Computed values

1. La3Cu3Bi4 (space group I-43d, no. 220): r2SCAN+rVV10 conventional cell volume (Z = 4) 1007 Å³, volume per atom 25.18 Å³
2. Sn3Sb4 (space group P6_3/m, no. 176): r2SCAN conventional cell volume 559.6 Å³, number of formula units Z 2
3. Rb3TlCl4 (space group I4/mmm, no. 139): r2SCAN conventional cell volume 565.2 Å³, number of atoms in the cell 16
4. CuNiCoFeO4 (space group P2_1/m, no. 11): r2SCAN+U conventional cell volume 350.4 Å³, number of atoms in the cell 32
5. LaPd2SbP (space group P4/nmm): HSE06 conventional cell volume 202.5 Å³, number of atoms in the cell 10, volume per atom 20.25 Å³
6. Sm2Mn3Sb4S12 (space group C2/m, no. 12): optB88-vdW conventional cell volume 922.7 Å³, number of atoms in the cell 42, volume per atom 21.97 Å³
7. Ti3NbCo4Si4 (space group Pm, no. 6): r2SCAN conventional cell volume 173.5 Å³, number of formula units Z 1, volume per atom 14.46 Å³
8. BaAuPuS3 (space group Cmcm, no. 63): r2SCAN conventional cell volume 599.3 Å³, number of atoms in the cell 24
9. Gd3Ti4SbO14 (space group P2_1, no. 4): r2SCAN+U conventional cell volume (44 atoms) 534.2 Å³
10. AuCu3-type ScIn3: PBE conventional cell volume (4 atoms) 93.48 Å³
11. Ge5SSe4 (space group C2/m, no. 12): LDA conventional cell volume 410.3 Å³, number of formula units Z 2, volume per atom 20.52 Å³
12. PtAl7 (space group Fmmm): EAM (force field) conventional cell volume 502.5 Å³, number of atoms in the cell 32
13. TaWCr2 (space group Fm-3m, no. 225): PET-OMAD-S (machine-learned potential) conventional cell volume 221.7 Å³, number of atoms in the cell 16
14. Ag4InSnSb2 (space group P-4m2): rMS-RPBEl conventional cell volume 173.2 Å³, number of formula units Z 1, volume per atom 21.65 Å³
15. KCO2(NO3) (space group P1, no. 1): r2SCAN conventional cell volume (Z = 1) 129.4 Å³
16. fcc metallic silver: PBE conventional cell volume 71.30 Å³, number of atoms in the cell 4
17. Ga4SnS7 (space group Pc): PBEsol conventional cell volume (Z = 2) 546.2 Å³
18. Cr7Ga3 (space group C2/m, no. 12): MACE-MPA-0 (machine-learned potential) conventional cell volume (Z = 2) 260.1 Å³
19. GeSi9C4 (space group Cm, no. 8): PET-MAD-S 1.6 (machine-learned potential) conventional cell volume 391.4 Å³, number of formula units Z 2, volume per atom 13.98 Å³
20. AuCu (space group P-6m2, no. 187): EAM (force field) conventional cell volume 27.77 Å³, number of formula units Z 1
21. Nd2SbTe3 (space group Pccm, no. 49): r2SCAN+rVV10 conventional cell volume 361.8 Å³, number of formula units Z 2
22. BeAu2SiTe4 (space group I-4, no. 82): PBEsol conventional cell volume 429.5 Å³, number of atoms in the cell 16
23. NbNCl2 (space group Cmcm, no. 63): r2SCAN+U+rVV10 conventional cell volume 421.3 Å³, number of atoms in the cell 16
24. Zn6S5O (space group Pm): HSE06 conventional cell volume (12 atoms) 221.6 Å³